1. D019 Ti3Sn (space group #194): PBEsol+DMFT electronic heat capacity coefficient γ 14.996 mJ/(mol K²)